Computed values

Crystal, Symmetry, Theory, Result
SnGa2ZnBa, Imm2, r2SCAN meta-GGA, ħω_p 3.84 eV; root mean square (RMS) electron velocity on the Fermi surface 7.32 ×10⁵ m/s; ρ0λ product 26.5 ×10⁻¹⁶ Ω m²; minimum unscreened plasma frequency 2.53 eV; maximum plasma frequency 4.40 eV; ρ × λ (best axis) 21.2 ×10⁻¹⁶ Ω m²
ReBr3 (rhenium tribromide), R-3m, r²SCAN+rVV10, conduction-band effective mass 26.00 m0